Computed values

## C10H8AgN2O10V4 (P-1)
r2SCAN+rVV10 results
Ag-site Vzz: -24.7 ×10²¹ V/m²
Ag quadrupolar asymmetry parameter ηQ: 0.30

## Pt7Ga2Sn (I4/mmm)
r²SCAN results
Ga-site Vzz: 0.27 ×10²¹ V/m²
Ga quadrupolar asymmetry parameter ηQ: 0.00
absolute value of the nuclear quadrupole coupling constant of gallium: 1.13 MHz
max. NQR freq. (Ga): 0.567 MHz
Sn-site Vzz: -1.98 ×10²¹ V/m²
Sn quadrupolar asymmetry parameter ηQ: 0.00

## La₈MgHf₄O₂₀ (Pm, monoclinic)
r²SCAN results
Mg-site Vzz: -1.83 ×10²¹ V/m²
Mg quadrupolar asymmetry parameter ηQ: 0.75
absolute value of the nuclear quadrupole coupling constant of magnesium: 8.80 MHz
max. NQR freq. (Mg): 2.42 MHz

## Sr₂PoBr₂ (P3̄m1, trigonal)
r2SCAN+rVV10 results
Sr-site Vzz: 1.70 ×10²¹ V/m²
Sr quadrupolar asymmetry parameter ηQ: 0.00
absolute value of the nuclear quadrupole coupling constant of strontium: 12.5 MHz
max. NQR freq. (Sr): 2.09 MHz
Po-site Vzz: -6.24 ×10²¹ V/m²
Po quadrupolar asymmetry parameter ηQ: 0.00

## Ni₆ZnIn (P4/mmm, tetragonal)
r²SCAN results
Zn-site Vzz: -0.80 ×10²¹ V/m²
Zn quadrupolar asymmetry parameter ηQ: 0.00
absolute value of the nuclear quadrupole coupling constant of zinc: 2.35 MHz
max. NQR freq. (Zn): 0.706 MHz
In-site Vzz: 2.53 ×10²¹ V/m²
In quadrupolar asymmetry parameter ηQ: 0.00

## HfTiPd₄Zn₂ (P4/mmm, tetragonal)
r²SCAN results
Hf-site Vzz: 0.12 ×10²¹ V/m²
Hf quadrupolar asymmetry parameter ηQ: 0.00
absolute value of the nuclear quadrupole coupling constant of hafnium: 9.61 MHz
max. NQR freq. (Hf): 2.06 MHz
Ti-site Vzz: 0.29 ×10²¹ V/m²
Ti quadrupolar asymmetry parameter ηQ: 0.00

## Ca2LaPt (Cmcm)
r²SCAN results
Ca-site Vzz: -0.68 ×10²¹ V/m²
Ca quadrupolar asymmetry parameter ηQ: 0.75
absolute value of the nuclear quadrupole coupling constant of calcium: 0.673 MHz
max. NQR freq. (Ca): 0.136 MHz
La quadrupolar asymmetry parameter ηQ: 0.03

## RbPuAu2Sb2 (P-3m1)
r2SCAN+rVV10 results
Rb-site Vzz: -1.67 ×10²¹ V/m²
Rb quadrupolar asymmetry parameter ηQ: 0.07
absolute value of the nuclear quadrupole coupling constant of rubidium: 5.40 MHz
max. NQR freq. (Rb): 2.70 MHz
Sb-site Vzz: -25.2 ×10²¹ V/m²

## cubic Y2O3 (Ia-3)
r²SCAN results
O-site Vzz: 1.39 ×10²¹ V/m²
O quadrupolar asymmetry parameter ηQ: 0.53
absolute value of the nuclear quadrupole coupling constant of oxygen: 0.859 MHz
max. NQR freq. (O): 0.245 MHz

## MgN₂I₂ (C2/m, monoclinic)
r2SCAN+rVV10 results
Mg-site Vzz: -0.019 ×10²¹ V/m²
Mg quadrupolar asymmetry parameter ηQ: 0.03
absolute value of the nuclear quadrupole coupling constant of magnesium: 0.091 MHz
max. NQR freq. (Mg): 0.027 MHz
N-site Vzz: -11.5 ×10²¹ V/m²
N quadrupolar asymmetry parameter ηQ: 0.00

## Mn₈Ge (Fmmm, orthorhombic)
r²SCAN results
Ge-site Vzz: -1.97 ×10²¹ V/m²
Ge quadrupolar asymmetry parameter ηQ: 0.90
absolute value of the nuclear quadrupole coupling constant of germanium: 9.32 MHz
max. NQR freq. (Ge): 1.45 MHz

## La3Ag3Ga (C2/m)
r²SCAN results
Ga-site Vzz: -2.85 ×10²¹ V/m²
Ga quadrupolar asymmetry parameter ηQ: 0.99
absolute value of the nuclear quadrupole coupling constant of gallium: 11.8 MHz
max. NQR freq. (Ga): 6.79 MHz

## Ti₄CuGa (Cmmm, orthorhombic)
r²SCAN results
Cu-site Vzz: -3.01 ×10²¹ V/m²
Cu quadrupolar asymmetry parameter ηQ: 0.03
absolute value of the nuclear quadrupole coupling constant of copper: 16.0 MHz
max. NQR freq. (Cu): 8.01 MHz
Ga-site Vzz: -0.35 ×10²¹ V/m²
Ga quadrupolar asymmetry parameter ηQ: 0.24

## La₆N₅F (C2/m, monoclinic)
r²SCAN results
F-site Vzz: 0.16 ×10²¹ V/m²
F quadrupolar asymmetry parameter ηQ: 0.30

## AcSBr (P21/c)
r2SCAN+rVV10 results
Br-site Vzz: -7.29 ×10²¹ V/m²
Br quadrupolar asymmetry parameter ηQ: 0.68
absolute value of the nuclear quadrupole coupling constant of bromine: 54.4 MHz
max. NQR freq. (Br): 29.2 MHz

## Fe₂CrAl (P4/mmm, tetragonal)
r²SCAN results
Fe-site Vzz: -0.40 ×10²¹ V/m²
Fe quadrupolar asymmetry parameter ηQ: 0.00
Cr-site Vzz: 1.94 ×10²¹ V/m²
Cr quadrupolar asymmetry parameter ηQ: 0.00
absolute value of the nuclear quadrupole coupling constant of chromium: 7.04 MHz
max. NQR freq. (Cr): 3.52 MHz

## KNa2Ag2Br5 (C2/m)
r2SCAN+rVV10 results
K-site Vzz: 0.87 ×10²¹ V/m²
K quadrupolar asymmetry parameter ηQ: 0.13
absolute value of the nuclear quadrupole coupling constant of potassium: 1.27 MHz
max. NQR freq. (K): 0.638 MHz
Na-site Vzz: -0.102 ×10²¹ V/m²
Na quadrupolar asymmetry parameter ηQ: 0.84

## Mg₂Pd₃Ag (P3̄m1, trigonal)
r²SCAN results
Mg-site Vzz: 0.26 ×10²¹ V/m²
Mg quadrupolar asymmetry parameter ηQ: 0.00
absolute value of the nuclear quadrupole coupling constant of magnesium: 1.25 MHz
max. NQR freq. (Mg): 0.375 MHz
Ag-site Vzz: -1.95 ×10²¹ V/m²
Ag quadrupolar asymmetry parameter ηQ: 0.00

## Sr3GeTe4 (Pmn21)
r2SCAN+rVV10 results
Ge-site Vzz: 8.70 ×10²¹ V/m²
Ge quadrupolar asymmetry parameter ηQ: 0.16
absolute value of the nuclear quadrupole coupling constant of germanium: 41.2 MHz
max. NQR freq. (Ge): 6.86 MHz

## Tb₁₁Ni₄In₉ (Cmmm, orthorhombic)
r²SCAN results
Ni-site Vzz: 6.10 ×10²¹ V/m²
Ni quadrupolar asymmetry parameter ηQ: 0.62
absolute value of the nuclear quadrupole coupling constant of nickel: 23.9 MHz
max. NQR freq. (Ni): 12.7 MHz

## neodymium orthoantimonate (P2₁/c, monoclinic)
r²SCAN results
Sb-site Vzz: 7.04 ×10²¹ V/m²
Sb quadrupolar asymmetry parameter ηQ: 0.21
absolute value of the nuclear quadrupole coupling constant of antimony: 92.4 MHz
max. NQR freq. (Sb): 27.5 MHz

## RuRhP (Pnma, orthorhombic)
r²SCAN results
P-site Vzz: -3.27 ×10²¹ V/m²
P quadrupolar asymmetry parameter ηQ: 0.56

## CaFeIrC2 (Cm)
r²SCAN results
Ca-site Vzz: -3.02 ×10²¹ V/m²
Ca quadrupolar asymmetry parameter ηQ: 0.16
absolute value of the nuclear quadrupole coupling constant of calcium: 2.98 MHz
max. NQR freq. (Ca): 0.637 MHz
Fe-site Vzz: -3.73 ×10²¹ V/m²

## La₈Zn₂Ge (C2/m, monoclinic)
r²SCAN results
Zn-site Vzz: -2.34 ×10²¹ V/m²
Zn quadrupolar asymmetry parameter ηQ: 0.67
absolute value of the nuclear quadrupole coupling constant of zinc: 6.91 MHz
max. NQR freq. (Zn): 1.93 MHz
Ge-site Vzz: 6.39 ×10²¹ V/m²
Ge quadrupolar asymmetry parameter ηQ: 0.56

## NaCdAlCl₆ (P312, trigonal)
r2SCAN+rVV10 results
Na-site Vzz: -0.153 ×10²¹ V/m²
Na quadrupolar asymmetry parameter ηQ: 0.00
absolute value of the nuclear quadrupole coupling constant of sodium: 0.386 MHz
max. NQR freq. (Na): 0.193 MHz
Cd-site Vzz: 2.75 ×10²¹ V/m²
Cd quadrupolar asymmetry parameter ηQ: 0.00

## Ti6TaCo5 (Immm)
r²SCAN results
Ta-site Vzz: 4.26 ×10²¹ V/m²
Ta quadrupolar asymmetry parameter ηQ: 0.60
absolute value of the nuclear quadrupole coupling constant of tantalum: 327 MHz
max. NQR freq. (Ta): 67.4 MHz

## InVO(PO₄) (P1̄, triclinic)
r2SCAN+U results
In-site Vzz: -20.4 ×10²¹ V/m²
In quadrupolar asymmetry parameter ηQ: 0.65
absolute value of the nuclear quadrupole coupling constant of indium: 381 MHz
max. NQR freq. (In): 61.3 MHz
V-site Vzz: -8.31 ×10²¹ V/m²
V quadrupolar asymmetry parameter ηQ: 0.09

## RhZnGa (C2/m, monoclinic)
r²SCAN results
Rh-site Vzz: 1.37 ×10²¹ V/m²
Rh quadrupolar asymmetry parameter ηQ: 0.52
Zn-site Vzz: -1.31 ×10²¹ V/m²
Zn quadrupolar asymmetry parameter ηQ: 0.43
absolute value of the nuclear quadrupole coupling constant of zinc: 3.86 MHz
max. NQR freq. (Zn): 1.12 MHz

## NaIBr (C2/m, monoclinic)
r2SCAN+rVV10 results
Na-site Vzz: 0.45 ×10²¹ V/m²
Na quadrupolar asymmetry parameter ηQ: 0.02
absolute value of the nuclear quadrupole coupling constant of sodium: 1.14 MHz
max. NQR freq. (Na): 0.569 MHz
I-site Vzz: 129 ×10²¹ V/m²
I quadrupolar asymmetry parameter ηQ: 0.01

## Zr₃CoIn (C2/m, monoclinic)
r²SCAN results
Co-site Vzz: 6.40 ×10²¹ V/m²
Co quadrupolar asymmetry parameter ηQ: 0.35
absolute value of the nuclear quadrupole coupling constant of cobalt: 65.0 MHz
max. NQR freq. (Co): 13.8 MHz
In-site Vzz: -13.9 ×10²¹ V/m²
In quadrupolar asymmetry parameter ηQ: 0.27

## CaNi₂F₆ (P3̄1m, trigonal)
r2SCAN+U results
Ca-site Vzz: -0.77 ×10²¹ V/m²
Ca quadrupolar asymmetry parameter ηQ: 0.00
absolute value of the nuclear quadrupole coupling constant of calcium: 0.755 MHz
max. NQR freq. (Ca): 0.162 MHz
Ni-site Vzz: 0.21 ×10²¹ V/m²
Ni quadrupolar asymmetry parameter ηQ: 0.00

## Sr₃CaRh (Ima2, orthorhombic)
r²SCAN results
Ca-site Vzz: -2.04 ×10²¹ V/m²
Ca quadrupolar asymmetry parameter ηQ: 0.42
absolute value of the nuclear quadrupole coupling constant of calcium: 2.01 MHz
max. NQR freq. (Ca): 0.424 MHz
Rh-site Vzz: -5.42 ×10²¹ V/m²
Rh quadrupolar asymmetry parameter ηQ: 0.14